Computed values

C40 vanadium disilicide (VSi2) [P6222, #180]
functional: PET-OMAD-S (machine-learned potential)
lowest optical phonon at the zone centre (negative if imaginary): 165.4 cm⁻¹
mean linear thermal expansion coefficient at 300 K: 8.120 10⁻⁶/K
mean Grüneisen parameter at 300 K: 1.534
heat capacity at constant pressure at 300 K: 63.42 J/(mol K)
entropy at 298.15 K: 56.40 J/(mol K)
experimental value: linear thermal expansion coefficient = 11.2 10⁻⁶/K (C40), heat capacity = 63.45 J/(mol K) (298.15 K), standard entropy = 59 J/(mol K) (hexagonal, 298 K)

hexagonal zinc sulfide (ZnS), 7.5 GPa
functional: DFT (PBEsol)
lowest optical phonon at the zone centre (negative if imaginary): 59.32 cm⁻¹
mean linear thermal expansion coefficient at 300 K: 2.632 10⁻⁶/K
thermal expansion coefficient across the c axis at 300 K: 2.882 10⁻⁶/K
thermal expansion coefficient along the c axis at 300 K: 2.131 10⁻⁶/K
mean Grüneisen parameter at 300 K: 0.423
heat capacity at constant pressure at 300 K: 43.94 J/(mol K)
experimental value: ZnS (sphalerite, F-43m) at ambient pressure: heat capacity = 46 J/(mol K); ZnS (wurtzite 2H, P63mc) at ambient pressure: linear thermal expansion coefficient = 6.2 10⁻⁶/K (298 K, average coefficient); ZnS (zincblende, F-43m) at ambient pressure: Grüneisen parameter = -0.14 (low-temperature limit, from thermal expansion)